Simulation summary

## Ti₅NbAl₆ intermetallic in Immm
r²SCAN results
Nb-site V_zz: 2.53 ×10²¹ V/m²
quadrupole asymmetry parameter for niobium: 0.17
Nb NQCC (absolute value): 19.6 MHz
highest Nb NQR frequency: 3.25 MHz

## B₄Ba₂O₁₁Sc₂ in C2/c, interstitial O, in the growth that favours it most
r2SCAN with HSE06 band edges results
remark: further charges may be stable
formation energy E_f of the defect with charge 0 for a Fermi level at the top of the valence band: 2.43 eV
formation energy E_f of the defect with charge -1 for a Fermi level at the top of the valence band: 5.07 eV
formation energy E_f of the defect with charge -2 for a Fermi level at the top of the valence band: 6.97 eV

## AgGeInO₄ in I4̄
r²SCAN results
average partial charge on silver by Bader partitioning: 0.67 e
average partial charge on indium by Bader partitioning: 1.94 e
average partial charge on germanium by Bader partitioning: 2.44 e
average partial charge on oxygen by Bader partitioning: -1.26 e

## Hf2CoZn in P4/mmm
r²SCAN results
intraband plasma frequency: 3.11 eV
root mean square (RMS) electron velocity on the Fermi surface: 2.80 ×10⁵ m/s
ρ_0λ product: 16.6 ×10⁻¹⁶ Ω m²
min. plasma freq.: 2.82 eV
max. plasma freq.: 3.62 eV
ρ × λ (best axis): 12.6 ×10⁻¹⁶ Ω m²

## TiW2Al in Fm-3m, (331) surface
r²SCAN results
remark: perhaps lowered by a distortion
surface energy γ: 1.81 J m⁻²

## C₁₄H₁₄Cl₂CuN₂O₂ in P1̄
r2SCAN+rVV10 results
stiffness matrix element C11: 31.7 GPa
stiffness matrix element C12: 8.3 GPa
stiffness matrix element C13: 11.7 GPa
stiffness matrix element C22: 15.1 GPa
stiffness matrix element C23: 10.7 GPa
stiffness matrix element C33: 26.3 GPa

## SrIrF₆·2H₂O in P2₁/c
r²SCAN results
B/G: 2.20
v_l: 3.00 km/s
transverse acoustic velocity: 1.60 km/s
v_m: 1.78 km/s
θ_Debye: 235 K
κ_ph,min: 0.67 W m-1 K-1

## Br₃ClRu in Cmcm
r2SCAN+rVV10 shifted to the HSE06 gap results
refractive index n_a at 589 nm: 2.96
real part of the refractive index for E ∥ b at 589 nm: 3.83
n (E ∥ c, λ = 589 nm): 3.65

## dibismuth trimolybdenum dodecaoxide in P2₁/c, H interstitial
r2SCAN with HSE06 band edges results
number of unpaired electrons (q = +1): 0.00
number of unpaired electrons (q = 0): 1

## AsGe₂Te₄ in C2/m
r2SCAN+rVV10 results
mean imaginary part of the interband dielectric function from 800 to 2500 nm: 29

## CsKB8O12F2 in P321
r²SCAN results
r2SCAN band gap without spin-orbit coupling: 6.97 eV

## hexagonal dinickel phosphide
r²SCAN results
σ_abs/V for a small spherical nanoparticle in water at λ = 400–700 nm: 17 μm²/μm³
σ_abs/V for a small spherical nanoparticle in water at λ = 700–1350 nm: 6.0 μm²/μm³